Calculations on a native Al interstitial (Al_i) in InAl3P4 [P-43m, No. 215] with r2SCAN with HSE06 band edges (remark: further charges may be stable) yield an E_ZPL (hole capture, initial charge +2) of 1.26 eV, a relaxation energy for hole capture in charge state +2 of 0.12 eV, an emission peak energy for radiative hole capture in charge state +2 of 1.14 eV and a full width at half maximum of the emission band at 300 K for hole capture at charge +2 of 0.18 eV.
With r2SCAN with HSE06 band edges, we obtain for Cr substituting for Si (CrSi) in KSi2P3 [C2/c, No. 15] (Wyckoff position 8f (0.22, 0.44, 0.63)) (remark: further charges may be stable) a no-phonon line energy for electron trapping by the defect in charge state +1 of 1.03 eV, a lattice relaxation energy for electron capture by the +1 charge state of 0.22 eV, a mean energy of the phonons coupled to electron capture by a center of charge +1 of 42 meV, a lower bound on the electron–phonon coupling strength (Huang–Rhys S) for electron capture at defect charge +1 of 5.3, a classical energy barrier to non-radiative electron capture by the defect in charge state +1 of 0.74 eV and a photoluminescence peak energy for radiative recombination of a conduction-band electron with the defect in charge state +1 of 0.81 eV.
Calculations on a missing P atom (VP) in InAlP2 [P-4m2, No. 115] with HSE06 hybrid DFT yield an E_ZPL (hole capture, initial charge 0) of 1.54 eV, a relaxation energy for hole capture in charge state 0 of 0.37 eV, an average phonon energy ⟨ħω⟩ for hole trapping at a defect of charge 0 of 26 meV, a lower-bound Huang-Rhys factor for capture of a hole by the defect with charge 0 of 14.1, a classical energy barrier for hole capture by multiphonon emission at charge 0 of 0.92 eV and an emission peak energy for radiative hole capture in charge state 0 of 1.17 eV.
With r2SCAN with HSE06 band edges, we obtain for O substituting for As (O_As) in VRuAs [F-43m, No. 216] a no-phonon line energy for electron trapping by the defect in charge state 0 of 0.64 eV, a lattice relaxation energy for electron capture by the 0 charge state of 0.05 eV, a photoluminescence peak energy for radiative recombination of a conduction-band electron with the defect in charge state 0 of 0.59 eV and a luminescence band width at 300 K for capture of an electron by the defect with charge 0 of 0.12 eV.
With r2SCAN with HSE06 band edges, we obtain for antisite Ti on the Ge sublattice (TiGe) in Y4Ti3GeO14 [R-3m, No. 166] (remark: further charges may be stable) a no-phonon line energy for electron trapping by the defect in charge state +3 of 3.69 eV, a lattice relaxation energy for electron capture by the +3 charge state of 1.08 eV, a mean energy of the phonons coupled to electron capture by a center of charge +3 of 86 meV, a lower bound on the electron–phonon coupling strength (Huang–Rhys S) for electron capture at defect charge +3 of 12.5, a classical energy barrier to non-radiative electron capture by the defect in charge state +3 of 1.57 eV and a photoluminescence peak energy for radiative recombination of a conduction-band electron with the defect in charge state +3 of 2.61 eV.
With r2SCAN+rVV10 with HSE06 band edges, we obtain for a missing As atom (VAs) in As2SeS2 [P2_1/c, No. 14] (Wyck. 4e, frac. coords [0.29, 0.67, 0.98]) a no-phonon line energy for electron trapping by the defect in charge state 0 of 0.98 eV and a lattice relaxation energy for electron capture by the 0 charge state of 0.68 eV.
Calculations on Ti on Nb's site in Li8Nb2O9 [P-1] (site 2i at 0.14 0.12 0.86) with r2SCAN with HSE06 band edges (remark: further charges may be stable) yield a no-phonon line energy for electron trapping by the defect in charge state 0 of 3.85 eV.
Calculations on a missing O atom (VO) in HfSnO4 [Cmmm, No. 65] (4i site at (0, 0.31, 0)) with r2SCAN with HSE06 band edges yield an E_ZPL (hole capture, initial charge +1) of 2.48 eV and an average phonon energy ⟨ħω⟩ for hole trapping at a defect of charge +1 of 53 meV.